Computed values

r2SCAN predicts that ZrGaGe<sub>2</sub> (Cmcm) has a unit cell volume (Z = 4) of 292.3 Å³.